First-principles data

HSE gives TlAcTe$_2$ in R$\bar{3}$m a theoretical minimum direct energy gap of 2.25 eV, a theoretical E$_g$ (with SOC) of 1.60 eV and a theoretical minimum direct band gap with spin-orbit coupling of 1.97 eV.

r2SCAN+rVV10 with HSE06 band edges gives the SrBi$_2$O$_4$(100) (C2/m)/SrMg$_2$Bi$_2$(0001) (P$\bar{3}$m1) interface a valence band offset E$_v$(SrBi$_2$O$_4$) − E$_v$(SrMg$_2$Bi$_2$) of -3.11 eV.

r²SCAN predicts that KBe$_2$H$_5$ in C2 has an average Bader charge of K of 0.84 e, an average Bader charge of Be of 1.65 e and an average Bader charge of H of -0.83 e.

r2SCAN+rVV10 predicts that Na$_3$Bi$_2$ScSe$_6$ in C2/m has a hole effective mass at 3° from the a axis of 0.24 m_0, a b-axis hole effective mass of 0.75 m_0 and an effective hole mass along a direction tilted 3° from the normal to the a–b plane of 1.5 m_0.

GGA-PBEsol predicts that PbSn$_2$Se$_2$Te in Cmc2$_1$ has a heat of formation of -0.38 eV atom⁻¹.

GGA-PBEsol gives Sn4S7Se in R3m (at 1.5 GPa) a cell volume per atom of 22.8 A^3/atom.

r²SCAN gives SrGaH$_5$ in Pnma a κ$_L$ along a at 300 K (BTE, r2SCAN) of 1.51 W m⁻¹ K⁻¹, a κ$_{lat}$,b (300 K, BTE, r2SCAN) of 2.58 W m⁻¹ K⁻¹, a lattice thermal conductivity κ$_L$ in the c direction at 300 K from the phonon BTE with the r2SCAN functional of 1.44 W m⁻¹ K⁻¹, a mean free path above which phonons carry half of the heat at 300 K (Boltzmann transport, r²SCAN) of 8.2 nm, an average LTC at 300 K excluding isotope scattering, from r2SCAN Boltzmann transport calculations of 1.86 W m⁻¹ K⁻¹ and a 4-phonon to total scattering rate ratio for heat-carrying modes (phonon BTE, r2SCAN, 300 K) of 25.0 %.

r2SCAN, quasi-harmonic to first order predicts that CaCu$_2$O$_4$ in I4$_1$/a has a mean linear thermal expansion coefficient at 300 K from r2SCAN of 8.8 ×10⁻⁶ K⁻¹, a linear thermal expansivity α averaged from 300 K to 1000 K using the r2SCAN meta-GGA of 10.5 ×10⁻⁶ K⁻¹, a r2SCAN-calculated mean Grüneisen constant at 300 K of 1.13, an α$_V$ B$_T$ (300 K, r²SCAN) of 3.21 MPa/K, a r2SCAN a-axis CTE at 300 K of 11.4 ×10⁻⁶ K⁻¹ and a coefficient of thermal expansion α$_b$ in the b direction at 300 K calculated with r2SCAN of 11.4 ×10⁻⁶ K⁻¹.

r²SCAN predicts that Ir$_2$Ge$_3$ in R$\bar{3}$c has an interband imaginary permittivity ε″ at 3 eV of 15 and an interband imaginary permittivity ε″ at 5 eV of 13.

r2SCAN with HSE06 band edges predicts that substitutional germanium on the arsenic site in aktashite (Cu$_6$Hg$_3$As$_4$S$_{12}$) (under growth conditions most conducive to the defect, on the 3a site at (0, 0, 0.31)) has a ΔH$_f$ (E$_F$ = E$_{VBM}$ + E$_g$/2) of 0.47 eV.

r2SCAN shifted to the HSE06 gap predicts that CsGaSn$_2$F$_8$ in P$\bar{1}$ has an E$_{onset}$ (direct absorption, α = 1/μm) of 4.29 eV, a theoretical absorption edge offset above E$_g$ of 0.27 eV, an E$_{onset}$ (direct absorption, α = 10/μm) of 4.31 eV, an absorption coefficient at 589 nm from direct transitions of 0.00 per μm and a limiting efficiency of a 0.5-micrometre-thick solar cell based on the direct absorption spectrum of 0.0 %.

r2SCAN+rVV10 gives CsTlO$_2$ in R$\bar{3}$m a heat of formation of -1.14 eV atom⁻¹.

optB88-vdW predicts that LaIrCoO$_6$ in P312 (8 GPa) has a density of states within about 0.2 eV of the Fermi energy of 0.588 states/eV per atom, a spin polarisation near the Fermi level of 5.15 % and a maximum local spin moment of 0.848 μB.

r2SCAN+D3(BJ) predicts that Hf$_3$S$_2$ in I4/mmm has a softest optical mode frequency at q = 0 (negative if unstable) of 87.97 cm^-1.

r2SCAN+U predicts that chromium orthoniobate in Pbcn has a largest magnetic moment from the spin density integrated over an atomic sphere of 2.37 μB and an energy change from the most favourable altermagnetic order to the most favourable competing order of -25 meV per magnetic atom.

HSE gives Sc$_2$O$_2$Se in P$\bar{3}$m1 an average electron effective mass of 0.70 m_0.